DFT-HSE06 run on monoclinic GaAlSSe₂ (Cm), Cm-type order, 57% pairs of dissimilar atoms finished: total-energy difference E − E(ordered Cc) = -0.735 meV per atom